DFT results

[GAM] Li2TiN2 (space group P-3m1): cell volume (5 atoms) = 45.83 Å³, volume per atom = 9.166 Å³
[DFT-HSE06] NaLi₂YSb₂ (space group P6₃/mmc): cell volume (Z = 2) = 299.9 Å³